First-principles data

AlxGa1−xAs (x = 0.75)/Al0.5625Ga0.4375As0.75P0.25 heterojunction, coherently strained to (001)-oriented Al0.25Ga0.75As by HSE06 with spin–orbit coupling → conduction band step from Al0.75Ga0.25As to Al0.5625Ga0.4375As0.75P0.25 -0.0309 eV, valence band step from Al0.5625Ga0.4375As0.75P0.25 to Al0.75Ga0.25As -0.0375 eV, computed E_g(Al0.75Ga0.25As) 1.97 eV, computed E_g(Al0.5625Ga0.4375As0.75P0.25) 1.90 eV